First-principles data

Li$_{2}$FeBr$_{4}$ (space group Cmmm, orthorhombic); r2SCAN+U; 3d-projected electron count per Fe site in the occupied bands 6.2; DOS-weighted average of E − E$_{VBM}$ over occupied Fe 3d states -3.42 eV; 4p-projected electron count per Br site in the occupied bands 5.6; DOS-weighted average of E − E$_{VBM}$ over occupied Br 4p states -2.00 eV